formula & symmetry & case & expt. & method & result \\
\hline
3R-InSe & - & - & smallest direct gap 1.35 eV (rhombohedral) & B1WC & calculated direct gap E$_{g}$,dir 1.101 eV \\
RuSi$_{2}$(110) & Cmce, No. 64 & top layer Si, then Si and Si, from the bulk band edges & - & HSE06 & surface electron affinity (EA) 3.6 eV \\